Simulation summary

Hf4ZrN4 (space group I4/m, #87)
functional: r2SCAN meta-GGA
density of states at the Fermi level: 0.42 per eV per atom